Task: estimate the r2SCAN+rVV10 result for the Nb (110)/KCl (001) (rock salt structure) interface.
Answer: vertical distance across the interface 2.91 angstrom

Q: What does PBEsol+D3(BJ) give for wurtzite CdTe (P63mc) (+3% biaxial strain in the (11-20) plane, other dimensions held)?
A: The lowest zone-center optical phonon frequency (negative if imaginary) is 28.23 cm⁻¹.

Q: What does rVV10 give for an ultrathin sheet of 16H polytype of CdI2 (P63mc) (1 ML)?
A: The cleavage energy Ecl is 0.27 J/m².

Task: estimate the hybrid DFT (HSE06) result for rhombohedral CuInSn2O6 (R3) (uniaxial [0001] strain of -4.5%, laterally clamped) (remark: doubtful).
Answer: theoretical direct gap Eg,dir 0.558 eV

Q: What does r2SCAN+rVV10 give for monoclinic Y5SnTe5 (C2/m)?
A: The wavelength of the dip in reflectivity is 630 nm and the reflectance at the dip minimum is 28 %.

Task: estimate the r2SCAN+rVV10 result for the (11-20) surface of MgLu2TiO6 (R-3) (10.9 Å film).
Answer: CBM depth below vacuum 2.70 eV

Q: What does r2SCAN+rVV10 give for monoclinic NaTl2AgI4 (P2/m)?
A: The effective mass of holes at 5° to the ab-plane normal is 0.41 m_0, the hole mass 5° off the a-axis is 1.7 m_0 and the hole effective mass along the b axis is 1.8 m_0.

Task: estimate the DFT (r2SCAN) result for hexagonal ScMg3 (P63/mmc).
Answer: N(EF) 0.95 per eV per atom

Task: estimate the DFT (r2SCAN) result for the (101) HfGa2-type TiAl2 surface (Al termination above Al, Al and Ti).
Answer: electron work function 4.20 eV

Q: What does r2SCAN+rVV10 give for Ho2O2Se (01-11) (P-3m1) grown on BN (110) (F-43m)?
A: The work of separation is 0.94 J/m², the smallest cross-interface atomic separation is 1.48 angstrom and the interface dipole Δ is -1.04 eV.

Q: What does DFT (r2SCAN) give for tetragonal LiB2O2N (I-4m2)?
A: The theoretical density is 3.10 g/cc and the E_coh per atom is 6.10 eV atom⁻¹.

Q: What does DFT (r2SCAN) give for tetragonal Ba2Zn3Al4Sn (P-4m2)?
A: The real part of the relative permittivity at 633 nm is 1.9 and the imaginary permittivity ε″ at 633 nm is 26.

Q: What does DFT (r2SCAN) give for monoclinic CaCoGa3 (C2/m)?
A: The volume is 17.6 Å³ per atom.

Q: What does DFT (r2SCAN) give for tetragonal Zr5Mn4Pt (P4/mmm)?
A: The theoretical density is 7.69 g/cc.

Task: estimate the DFT (r2SCAN) result for orthorhombic KV2SbO8 (Pnma).
Answer: vibrational free energy F_vib at T = 50 K 72 meV/atom, vibrational free energy F_vib at T = 100 K 70 meV/atom, vibrational free energy F_vib at T = 200 K 59 meV/atom, vibrational free energy F_vib at T = 298 K 41 meV/atom, vibrational free energy F_vib at T = 600 K -50 meV/atom and vibrational free energy F_vib at T = 1000 K -224 meV/atom

Q: What does DFT (r2SCAN) give for triclinic MgGa2SiO6 (P-1)?
A: The theoretical minimum direct energy gap is 4.03 eV.

Q: What does r2SCAN+rVV10 shifted to the HSE06 gap give for orthorhombic KGe3AsP2 (Pmc21)?
A: The theoretical absorption onset energy minus bandgap is 0.42 eV, the direct absorption edge (α = 10 μm⁻¹) is 2.68 eV, the direct absorption coefficient at 589 nm is 1.6 per μm and the maximum theoretical PV efficiency for a 0.5-micrometer-thick absorber (direct absorption only) is 16.6 %.

Q: What does DFT (r2SCAN) give for tetragonal CrCo2Zn (P4/mmm)?
A: The elastic tensor component C11 is 218 GPa, the elastic tensor component C12 is 81.1 GPa, the elastic tensor component C13 is 129 GPa, the elastic tensor component C33 is 169 GPa, the elastic tensor component C44 is 142 GPa and the elastic tensor component C66 is 121 GPa.

Q: What does r2SCAN+rVV10 give for LuMg (100) (Pm-3m) grown on BaTiO3 (100) (P4mm) (remark: this method failed a lab check: work of separation)?
A: The work of separation is 3.03 J/m².

Task: estimate the DFT (r2SCAN) result for tetragonal HfRuRh2B (P4/mmm).
Answer: color coordinate L* 73, CIELAB a* 5, CIE b* -6 and C* 8

Task: estimate the hybrid DFT (HSE06) result for the Ta 4f7/2 core level of Ta2B (I4/mcm).
Answer: binding energy EB (EF = 0) 21.98 eV

Q: What does DFT (r2SCAN) give for orthorhombic V3AsN (Cmcm)?
A: The magnetic moment per atom is 0.00 μB/atom.

Q: What does r2SCAN+rVV10 give for a-Zr0.63Si0.31Hf0.06O2 (remark: a learned potential made the glass; this method failed its lab check; its conductivities tend to be low)?
A: The Allen–Feldman thermal conductivity κAF at T = 100 K is 0.411 W/(m·K), the Allen–Feldman thermal conductivity κAF at T = 150 K is 0.572 W/(m·K), the Allen–Feldman thermal conductivity κAF at T = 200 K is 0.686 W/(m·K), the Allen–Feldman thermal conductivity κAF at T = 250 K is 0.766 W/(m·K), the Allen–Feldman thermal conductivity κAF at T = 400 K is 0.898 W/(m·K) and the Allen–Feldman thermal conductivity κAF at T = 500 K is 0.940 W/(m·K).

Q: What does r2SCAN+D3(BJ) give for monoclinic AsFCl2 (Cm) (3 GPa)?
A: The volume is 21.3 Å³ per atom.